Within r²SCAN+rVV10, R-3m PtCoO2(0001) on Fddd Sc2S3(001) is found to have a shortest interatomic distance across the interface of 2.24 angstrom and an interface dipole potential of 0.766 eV. Within r²SCAN+rVV10, the tetragonal WSi2(001)/tetragonal Sr4As2O(001) interface is found to have a shortest interatomic distance across the interface of 2.68 angstrom and an interface dipole potential of 2.31 eV. the hexagonal Ti(10-11)/half-Heusler VFeSb(110) interface was studied in r²SCAN+rVV10, where its shortest interatomic distance across the interface equals 2.36 angstrom and its interface dipole potential equals -0.02 eV. the tetragonal MnIr(101)/rhombohedral MgCN2(01-12) interface was studied in r²SCAN+rVV10, where its shortest interatomic distance across the interface equals 2.24 angstrom and its interface dipole potential equals 1.35 eV.